- ordered Ta₀.₇₅Nb₀.₂₅S₂ (P-3m1, trigonal): rVV10 unit cell volume 239.9 Å³, number of atoms in the cell 12
- NaCuClI (P4/mmm, tetragonal): DFT-PBEsol unit cell volume (Z = 1) 92.33 Å³, volume per atom 23.08 Å³
- chromium rhodium zinc boride (CrRh₁₈Zn₁₀B₈) (P4/mbm, tetragonal): DFT-r2SCAN unit cell volume (Z = 2) 898.4 Å³, volume per atom 12.14 Å³
- strontium zinc silicide (Sr₂ZnSi₃) (Imm2, orthorhombic): DFT-r2SCAN unit cell volume (Z = 2) 278.2 Å³
- strontium calcium palladium oxide (SrCaPd₂O₆) (Amm2, orthorhombic): DFT-r2SCAN unit cell volume 236.0 Å³, number of formula units Z 2
- Cr₂CoNi intermetallic (Pmmm, orthorhombic): DFT-r2SCAN unit cell volume 45.80 Å³, number of atoms in the cell 4
- strontium hafnium tin oxide (Sr₃HfSn₂O₉) (Cmmm, orthorhombic): DFT-r2SCAN unit cell volume 407.4 Å³, number of atoms in the cell 30, volume per atom 13.58 Å³
- Sr3Zn2 (P4/mbm): DFT-r2SCAN unit cell volume 350.9 Å³, number of formula units Z 2
- barium magnesium fluoride (BaMgF₆) (C2/m, monoclinic): DFT-r2SCAN unit cell volume 233.4 Å³, number of formula units Z 2
- barium rhenium oxide (Ba₂ReO₄) (I4/mmm, tetragonal): DFT-r2SCAN unit cell volume (14 atoms) 218.1 Å³
- ScCo₂Sn intermetallic (I4/mmm, tetragonal): DFT-r2SCAN unit cell volume 962.6 Å³, number of atoms in the cell 64
- vacancy-ordered double perovskite cesium hexabromostannate: DFT-r2SCAN unit cell volume 1323 Å³, number of formula units Z 4